Simulation summary

According to r2SCAN+rVV10, Eu2PBr [R-3m] has a unit-cell volume (hexagonal axes, 12 atoms) of 339.8 Å³ and a volume per atom of 28.32 Å³.

At the BEEF-vdW level, Gd₂W₄O₁₅ [P2₁/c, No. 14] shows a unit cell volume (Z = 2) of 730.0 Å³.